- tetragonal Al2CuCo [No. 123]: r2SCAN meta-GGA (remark: other calculations of this phase find no net moment) total spin moment per formula unit 0.57 μB
- cubic GaCu2Mn [No. 225]: DFT (PBEsol) net magnetic moment 3.51 μB/formula unit
- tetragonal Ag3ZnCu2Gd6 [No. 107]: r2SCAN meta-GGA (remark: another spin order may be lower) total magnetic moment 44.87 μB per formula unit
- monoclinic europium(II) iodide: DFT (PBEsol) net moment per formula unit 7.00 μB
- Ti8CN7 [Fm-3m]: r2SCAN meta-GGA magnetic moment per formula unit 0.00 μB
- orthorhombic AlVCdO4 [No. 74]: HISS (remark: another spin order may be lower) net moment 2.00 μB/formula unit
- trigonal Be4CuV [No. 156]: DFT-LDA magnetic moment per formula unit 0.00 μB
- AgNbO3 [P21/c]: r2SCAN meta-GGA net moment per formula unit 0.00 μB
- monoclinic LiS·H2O [No. 12]: r2SCAN meta-GGA total magnetic moment 0.00 μB per formula unit
- tetragonal uranium diarsenide (UAs2) [No. 129]: HSE06 hybrid DFT (remark: in its own antiferromagnetic order) total magnetic moment 0.00 μB/formula unit
- monoclinic C3N [No. 12]: r2SCAN+rVV10 magnetic moment 0.00 μB per formula unit
- Na3Rh2VS6 [C2/m]: r2SCAN meta-GGA total magnetic moment 2.00 μB per formula unit
- tetragonal Ag5Li7Se6 [No. 115]: r2SCAN meta-GGA total spin moment per formula unit 0.00 μB
- orthorhombic TiMgCu2O4 [No. 31]: r2SCAN meta-GGA magnetic moment 0.00 μB per formula unit
- 2H-niobium disulfide: r2SCAN meta-GGA total spin moment per formula unit 0.00 μB
- double perovskite CoFeLa2O6 [No. 148]: BLYP magnetic moment per formula unit 5.0 μB
- orthorhombic Mn11Si8 [No. 62]: r2SCAN meta-GGA magnetic moment 28.77 μB/formula unit
- LiFePO4 [Cmcm]: DFT (PBE) magnetic moment 0.00 μB per formula unit
- rhombohedral Zn2Ru3MnZr6O2 [No. 166]: r2SCAN meta-GGA magnetic moment per formula unit 0.00 μB
- cubic InAgK2F6 [No. 225]: r2SCAN meta-GGA total magnetic moment 0.00 μB/formula unit
- monoclinic CdMgSr3As2Se2 [No. 10]: r2SCAN+rVV10 total magnetic moment 0.00 μB per formula unit
- cubic Au3Co [No. 221]: DFT (PBE) (remark: not the ground state) total magnetic moment per formula unit 1.83 μB
- trigonal PbFe2Ba3O9 [No. 164]: DFT (PBEsol) (remark: not the ground state) total spin moment per formula unit 7.39 μB
- monoclinic In3Ti2Hf4 [No. 12]: r2SCAN meta-GGA total magnetic moment per formula unit 0.00 μB
- cubic SnScBa2O6 [No. 225]: r2SCAN meta-GGA net moment per formula unit 1.0 μB
- tetragonal TiThO4 [No. 141]: r2SCAN+U net moment 0.00 μB/formula unit
- orthorhombic MgNa2GeO4 [No. 31]: r2SCAN meta-GGA net moment 0.00 μB/formula unit
- monoclinic Ru3S5F2 [No. 7]: r2SCAN+rVV10 magnetic moment 0.00 μB/formula unit
- tetragonal Bi2CaLi2 [No. 139]: r2SCAN+rVV10 net moment per formula unit 0.00 μB
- orthorhombic GaHg5Mn2 [No. 55]: r2SCAN meta-GGA (remark: not the ground state) magnetic moment 0.00 μB per formula unit
- Li6Mn2O7 [C2/c]: r2SCAN+U total magnetic moment per formula unit 0.00 μB
- Sr2NiWO6 [P4/mbm]: DFT (PBEsol) (remark: another spin order may be lower) magnetic moment 0.86 μB/formula unit